Calculated properties

compound  symmetry  method  result
Heusler ScCu2Al  -  r²SCAN  Tc (μ* = 0.10) 0.00 K; Tc (μ* = 0.16) 0.00 K
orthorhombic BaNiNp2S4  Cmcm, no. 63  r²SCAN  average Bader charge of Ba 1.44 e; average Bader charge of Ni 0.22 e; average Bader charge of Np 1.77 e; average Bader charge of S -1.30 e